Computed values

formula & symmetry & method & result \\
\hline
trigonal Re₃Ga₂ & No. 164 & r2SCAN & volume of the conventional unit cell (5 atoms) 75.05 Å³ \\
trigonal BeZnAsI & No. 156 & r2SCAN+rVV10 & volume of the conventional unit cell 99.20 Å³; number of formula units Z 1 \\
BaCa3Se4 & P4/mmm & r2SCAN & volume of the conventional unit cell 233.6 Å³; number of formula units Z 1 \\
cubic LiGaGe & No. 216 & r2SCAN & volume of the conventional unit cell (12 atoms) 212.2 Å³; volume per atom 17.68 Å³ \\